First-principles data

WN(0001)/hexagonal CdS(0001)A interface by r²SCAN+rVV10 -> smallest cross-interface atomic separation 2.20 Å, interface dipole barrier 1.21 eV
Ca1 Ge1 H1 Ni1 in P4/nmm by r2SCAN -> ρλ product along the least favorable axis 168 ×10⁻¹⁶ Ω m²
C1 O2 in R3̄c, pressure: 1 GPa by HSE06+D3 -> theoretical E_gap 8.47 eV
Pd2Pt6In in C2/m by r2SCAN -> interband contribution to ε2 at 0.5 eV 103, interband contribution to ε2 at 0.75 eV 63, interband contribution to ε2 at 1 eV 42, interband contribution to ε2 at 1.25 eV 31, interband contribution to ε2 at 1.5 eV 26, interband contribution to ε2 at 2 eV 19
Y2Rh7P4 in Pmn21 by r2SCAN -> V/N 15.4 A^3/atom
Ba3 Ni1 O9 Sn2 in P3̄m1 by r²SCAN+U -> magnitude of the Ni spin magnetic moment with spin-orbit coupling 1.07 μB
Al4 O15 Sc2 Sr6 in C2, Mg on the Al site (Mg_Al), 4c (0.19, 0.04, 0.76) by r²SCAN with HSE06 band edges (remark: further charges may be stable) -> number of unpaired electrons (q = +1) 0.00, number of unpaired electrons (q = 0) 1, number of unpaired electrons (q = -1) 0.00
Y4SnGe2 in I-42d by r2SCAN -> interband contribution to ε2 at 3 eV 11, interband contribution to ε2 at 5 eV 7.8
Hf2TiPtN in P4/mmm by r2SCAN -> antiferromagnetic ordering temperature 49 K, TMF 67 K, bandwidth of spin-wave excitations 180 meV
N3 Y2 Zr1 in P3̄m1, pressure: 4 GPa by HSE06 -> lowest q = 0 optical phonon frequency ν_opt (minus sign if imaginary) 140.2 1/cm
Y2CoNiGe4 in Amm2 by r2SCAN -> density of states at the Fermi level 0.44 per eV per atom
La1 Ni2 Si1 in R3̄m, neutral missing Ni atom (v_Ni), μ_Ni at the Ni-rich limit by r2SCAN -> unrelaxed defect formation energy 1.31 eV, change in net magnetic moment 0.0 μB
Ca3 Ga2 Zn1 in P4/mmm by r2SCAN -> interband contribution to ε2 at 3 eV 7.6, interband contribution to ε2 at 5 eV 4.6
Bi1 Cl6 Mn1 Tl1 in P3̄1c by HSE06 -> theoretical E_gap 4.31 eV
C₁₁H₉ClO₄ in P2₁ by r²SCAN+rVV10 -> effective mass of electrons 7.70 mₑ
O9 Sc2 V4 in P2/c, (001)-oriented surface, top layer V, then 3 O and Sc by r²SCAN+U -> γ_surf 1.61 J/m²